PuPd2Si2 (I4/mmm, tetragonal); PBEsol; net moment 0.00 μB/formula unit
PmAl2Ge2 (P-3m1, trigonal); PBEsol (remark: 4f moments left out); net moment 0.00 μB/formula unit
VSe2 (Pbca, orthorhombic); r2SCAN (remark: another spin order may be lower); net moment 1.21 μB/formula unit
Na2U2HfSe6 (C2/m, monoclinic); r²SCAN+rVV10; net moment 6.00 μB/formula unit
Mg4HfZrFe2Rh8 (I4/mmm); r2SCAN (remark: another spin order may be lower); net moment 8.60 μB/formula unit
TaIrSn (F-43m); HSE06; net moment 0.00 μB/formula unit
AgFeO(SO4) (C2/c, monoclinic); r2SCAN; net moment 0.00 μB/formula unit
LuWN2 (P-1, triclinic); r²SCAN+rVV10; net moment 0.00 μB/formula unit
antiperovskite Ba3SnO (Pm-3m); r²SCAN+rVV10; net moment 0.00 μB/formula unit
GaGe2Sb (I-42d); r²SCAN+rVV10; net moment 0.00 μB/formula unit
LaScGa2 (Amm2, orthorhombic); r2SCAN; net moment 0.00 μB/formula unit
Li2Ni3Sb2 (R3m, rhombohedral); r2SCAN; net moment 0.00 μB/formula unit
TiZn16Sn7Si8As32 (P-4, tetragonal); r²SCANh; net moment 0.00 μB/formula unit
KErPo2 (P63/mmc, hexagonal); r2SCAN (remark: another spin order may be lower); net moment 2.79 μB/formula unit
VS4I (P-1); r²SCAN+rVV10; net moment 0.00 μB/formula unit
MnAs2O6 (C2/c); r²SCAN+U; net moment 0.00 μB/formula unit